{"formula": "Ag₈TeSe₂", "sg": "Cm, monoclinic", "xc": "DFT (r2SCAN)", "Fermi-level DOS including spin-orbit effects [per eV per atom]": 0.08}
{"formula": "Mo2Rh5Pt5", "sg": "C2/m", "xc": "DFT (r2SCAN)", "Fermi-level DOS projected onto Mo 4d orbitals (per eV per Mo atom)": 0.59, "Fermi-level DOS projected onto Rh 4d orbitals (per eV per Rh atom)": 0.83, "Fermi-level DOS projected onto Pt 5d orbitals (per eV per Pt atom)": 0.57}
{"formula": "Ruddlesden-Popper Sr2HfO4", "sg": "I4/mmm", "case": "holes", "xc": "r2SCAN+SOC", "maximum power factor divided by relaxation time at 300 K [×10¹⁰ W/(m K² s)]": 22, "maximum power factor divided by relaxation time at 600 K [×10¹⁰ W/(m K² s)]": 39, "maximum power factor divided by relaxation time at 900 K [×10¹⁰ W/(m K² s)]": 45}
{"formula": "Sr₃Ga₃Ge₂TaO₁₄", "sg": "P321, trigonal", "case": "temperature: 600 K", "xc": "DFT (r2SCAN)", "median MFP of heat-carrying phonons [nm]": 2.6, "κ-weighted median phonon speed [km/s]": 2.2, "median τ of heat-carrying phonons [ps]": 1.4}
{"formula": "TbMnInBr₆", "sg": "P-31c, trigonal", "xc": "r2SCAN+U+rVV10", "heat of formation [eV per atom]": -1.50}
{"formula": "Dy3CuSnSe7", "sg": "P63", "xc": "DFT (r2SCAN)", "shear modulus [GPa]": 25.2, "Young's modulus [GPa]": 65.6, "Poisson's ratio": 0.30, "ρ [g/cm^3]": 6.97, "bulk modulus B [GPa]": 54.6, "universal anisotropy factor A_U": 0.23, "experimental value": "density 7.1505 g/cm³ (hexagonal, calculated from lattice parameters)"}
{"formula": "Ca₂MgAgN", "sg": "P4/mmm, tetragonal", "xc": "DFT (r2SCAN)", "average volume per atom [Å^3/atom]": 20.4}
{"formula": "Ti₂V₃", "sg": "Fmmm, orthorhombic", "xc": "r2SCAN+SOC", "electronic density of states near the Fermi level (within about 0.2 eV) [states/eV per atom]": 1.609}
{"formula": "silver(I) cyanide", "sg": "P6mm, hexagonal", "xc": "rVV10", "remark": "doubtful: it relaxed to a cell whose proportions differ from the given one's by over 8%", "min. optical phonon freq. at Γ (imag. as negative) [cm^-1]": 156.1}
{"formula": "Pb₂Sn₂SSe₃", "sg": "Pmm2, orthorhombic", "xc": "BEEF-vdW", "remark": "doubtful: the gap is so narrow that the bands may be inverted", "orientationally averaged effective hole mass (harmonic average) [mₑ]": 0.124}
{"formula": "MnS2", "sg": "Pnnm", "xc": "DFT (r2SCAN)", "nearest-neighbour bond length d(Mn–S) [angstrom]": 2.37}
{"formula": "BaNi₂Ge", "sg": "Pmmn, orthorhombic", "xc": "PBEsol+DMFT at 600 K with a fixed double counting, paramagnetic", "PM-state E_gap (DMFT) [eV]": 0.0, "DMFT mass renormalization": 1.24, "DMFT Sommerfeld coefficient per mole of formula units [mJ/(mol K²)]": 5.7, "max. local √⟨m_z²⟩ (DMFT) [μ_B]": 0.95, "largest persistent on-site moment along one axis in the paramagnetic DMFT solution [μ_B]": 0.06}
{"formula": "HgCrSbCl₆", "sg": "P312, trigonal", "xc": "r2SCAN+U+rVV10", "Hg 5d PDOS per atom integrated over occupied states": 10, "band center ε_5d − E_VBM of occupied Hg states [eV]": -3.83, "Cr 3d PDOS per atom integrated over occupied states": 4.5, "band center ε_3d − E_VBM of occupied Cr states [eV]": -3.33, "Sb 5s PDOS per atom integrated over occupied states": 2.0, "band center ε_5s − E_VBM of occupied Sb states [eV]": -7.73}
{"formula": "SrCo₂Ga₂", "sg": "I4/mmm, tetragonal", "xc": "DFT (r2SCAN)", "negative of the ratio of the real to the imaginary part of the permittivity at 633 nm": 0.09, "solar absorptance of an opaque sample [%]": 44, "daylight transmission at 10 nm thickness [%]": 27, "width of the hyperbolic region [eV]": 0.00, "avg. Im ε_inter for λ from 800 to 2500 nm": 37}
{"formula": "Ca6Se3S2", "sg": "C2/m", "xc": "DFT-LDA", "remark": "doubtful: it includes the strain energy of another functional's geometry", "heat of formation [eV per atom]": -1.93}
{"formula": "CrIrBr₆", "sg": "C2, monoclinic", "xc": "r2SCAN+U+rVV10", "effective mass of electrons [mₑ]": 3.30}